Calculated properties

[GW (G0W0@r2SCAN)] RbYF4 (space group P4/mmm): calculated band gap = 9.4 eV